Computed values

BaPbCdO<sub>2</sub>Cl<sub>2</sub> (Cm)
functional: DFT (r2SCAN)
mean atomic volume: 23.1 Å³ per atom

BaCuAs (P6<sub>3</sub>/mmc)
functional: DFT (r2SCAN)
mean atomic volume: 25.1 Å³ per atom

CaPdAl<sub>6</sub> (P4/mmm)
functional: HISS
mean atomic volume: 19.2 Å³ per atom

ScMnRh<sub>2</sub> (P4/mmm)
functional: DFT (PBEsol)
mean atomic volume: 14.7 Å³ per atom